Computed values

CaCl2 [P42/mnm] | r2SCAN+D3(BJ) | volume of the unit cell 168.1 Å³ | number of formula units Z 2 | volume per atom 28.01 Å³
CuAu-ordered InCuTe2 [P-4m2] | revPBE | conventional cell volume (4 atoms) 128.1 Å³